{"formula": "Ag4Al3", "sg": "Cm", "xc": "EAM (force field)", "unit cell volume (14 atoms) [Å³]": 233.8, "volume per atom [Å³]": 16.70}
{"formula": "manganese nickel phosphide MnNiP", "sg": "No. 189", "xc": "GGA-PBEsol", "unit cell volume (9 atoms) [Å³]": 98.53}
{"formula": "BaSi (barium monosilicide)", "sg": "No. 63", "xc": "PET-OMat-S (machine-learned potential)", "unit cell volume (Z = 4) [Å³]": 255.8, "volume per atom [Å³]": 31.98}
{"formula": "barium strontium titanium telluride BaSrTi₂Te₆", "sg": "No. 187", "xc": "r²SCAN", "unit cell volume [Å³]": 320.5, "number of formula units Z": 1, "volume per atom [Å³]": 32.05}
{"formula": "Ga₂Al₄NSb₅", "sg": "No. 156", "xc": "GGA-PBEsol", "unit cell volume (12 atoms) [Å³]": 313.7}
{"formula": "Bi₆Se₄S₂Te₃", "sg": "No. 2", "xc": "HSE06+D3", "unit cell volume [Å³]": 456.3, "number of formula units Z": 1}
{"formula": "scandium hafnium carbide Sc₆Hf₁₅C₁₉", "sg": "No. 147", "xc": "r²SCAN", "unit cell volume (40 atoms) [Å³]": 533.2}
{"formula": "samarium rhodium phosphide SmRhP", "sg": "No. 109", "xc": "GGA-PBEsol", "unit cell volume (12 atoms) [Å³]": 227.2}
{"formula": "HfTiNbN3", "sg": "Cmcm", "xc": "GGA-PBEsol", "unit cell volume [Å³]": 250.9, "number of atoms in the cell": 24, "volume per atom [Å³]": 10.45}
{"formula": "molybdenum tungsten carbide Mo₃WC₄", "sg": "No. 8", "xc": "r²SCAN", "unit cell volume [Å³]": 180.3, "number of formula units Z": 2}
{"formula": "lanthanum iridium bismuth oxide LaIrBiO₆", "sg": "No. 163", "xc": "GGA-PBEsol", "unit cell volume [Å³]": 262.7, "number of atoms in the cell": 18}
{"formula": "Ga4Te3Se", "sg": "P3m1", "xc": "rVV10", "unit cell volume [Å³]": 242.0, "number of formula units Z": 1, "volume per atom [Å³]": 30.25}